formula & symmetry & functional & result \\
\hline
Pr3MgIn2 & P-3m1 & DFT-r2SCAN & unit cell volume (12 atoms) 357.6 Å³ \\
Al$_7$AsCu$_{24}$ & #221 & DFT-r2SCAN & unit cell volume (32 atoms) 388.8 Å³ \\
iron(III) bromide & #148 & r2SCAN+rVV10 & unit cell volume (hexagonal axes, 24 atoms) 650.9 Å³ \\
InAlWO6 & P-31c & DFT-r2SCAN & unit cell volume (Z = 2) 197.5 Å³ \\
AlGa$_5$N$_6$ & #156 & GFN1-xTB (tight binding) & unit cell volume 154.3 Å³; number of atoms in the cell 12 \\
Br$_4$IIn$_5$ & #12 & WC & unit cell volume 703.8 Å³; number of formula units Z 2 \\
gallium niobate & #82 & DFT-r2SCAN & unit cell volume 299.4 Å³; number of formula units Z 2 \\
Cu$_3$P$_6$Si$_3$Sn$_2$ & #217 & DFT-PBEsol & unit cell volume 977.2 Å³; number of formula units Z 4; volume per atom 17.45 Å³ \\